Computed values

* Zr3AsN (Cmcm): r²SCAN volume 16.7 Å³ per atom
* YRhPt$_2$Si$_2$ (P-3m1, no. 164): r²SCAN electrons per atom (filled shells, Si 3p) 2.9, band centre from the Fermi level (filled shells, Si 3p) -4.42 eV